KNaSrHgSbAs (Pmc21) / HSE06 with spin-orbit coupling / share of the conduction edge's spins on one axis in HSE06: 77 % / spin splitting at the conduction edge in HSE06: 20 meV / band gap with spin-orbit coupling in HSE06: 0.54 eV / share of the valence edge's spins on one axis in HSE06: 98 % / spin splitting at the valence edge in HSE06: 30 meV / Rashba coefficient of the valence edge in HSE06: 1.27 eV Å